Calculated properties

Nd2US5 (Pnma), (110) surface, ending in S over 2 S by r2SCAN meta-GGA (remark: 4f moments left out) => local magnetic moment of the topmost U atoms 1.90 Bohr magnetons
cubic NbMnF₆ (Fm3̄m), (1 0 0) facet, F termination above MnNbF₄ by r²SCAN+U => local magnetic moment of the topmost Mn atoms 4.20 Bohr magnetons, local magnetic moment of the topmost Nb atoms 0.42 Bohr magnetons